Computed values

We ran r2SCAN on monoclinic NbTiCr$_{2}$N$_{4}$ (space group Cm, no. 8) and found that its magnetic moment is 0.00 μB per formula unit.
We ran r2SCAN on tetragonal MnBa$_{2}$Se$_{4}$ (space group I4/mmm, no. 139) (remark: not the ground state) and found that its magnetic moment is 0.00 μB per formula unit.
We ran r2SCAN on BaSbAs (space group P21/m) and found that its net moment is 0.00 μB per formula unit.
When rhombohedral Cu$_{3}$K$_{3}$P$_{2}$ (space group R$\bar{3}$m, no. 166) is calculated with r2SCAN, the magnetic moment is 0.00 μB per formula unit.
When orthorhombic AuBaI (space group Pnma, no. 62) is calculated with r2SCAN+rVV10, the magnetic moment is 0.00 μB per formula unit.
When RbIrF6 (space group R-3m) is calculated with r2SCAN, the net magnetic moment is 0.00 μB per formula unit.
We ran r2SCAN on hexagonal GaCuMn (space group P$\bar{6}$2m, no. 189) and found that its net moment is 0.00 μB per formula unit.
When monoclinic Ti$_{16}$Fe$_{12}$MnCa$_{3}$O$_{48}$ (space group Cm, no. 8) is calculated with r2SCAN+U, the net magnetic moment is 43.00 μB/formula unit.